Calculated properties

Formula	Space group	Functional	Result
ScTa28Sb4Se4	P-42m	r2SCAN	unit-cell volume 733.7 Å³; number of formula units Z 1; volume per atom 19.83 Å³
TiPtRu2	P4/mmm	HSE06	unit-cell volume 56.25 Å³; number of formula units Z 1; volume per atom 14.06 Å³
BaSi4O9	Ama2	HSE06	unit-cell volume (56 atoms) 844.5 Å³
AgFeIn4O8	F-43m	r²SCAN+U	unit-cell volume (56 atoms) 749.8 Å³
RbBaP3O9·3H2O	P-1	r²SCAN0	unit-cell volume 574.5 Å³; number of formula units Z 2
RbAgCdS2	P2/c	PBEsol	unit-cell volume 261.8 Å³; number of atoms in the cell 10; volume per atom 26.18 Å³
rhombohedral SnTe	-	mBEEF	unit-cell volume (hexagonal axes) 188.9 Å³; number of formula units Z 3
Pd2Sn3	P-3m1	PBEsol	unit-cell volume 105.1 Å³; number of atoms in the cell 5; volume per atom 21.02 Å³
Ca2Zn7Ga	P-4m2	r2SCAN	unit-cell volume 185.7 Å³; number of atoms in the cell 10; volume per atom 18.57 Å³
TiPt2S5Se	P3m1	rVV10	unit-cell volume 180.2 Å³; number of formula units Z 1
MnRhPtZn	P4mm	PBEsol	unit-cell volume 54.32 Å³; number of atoms in the cell 4; volume per atom 13.58 Å³
Mg2Ni3In	P63/mmc	PBEsol	unit-cell volume (12 atoms) 177.2 Å³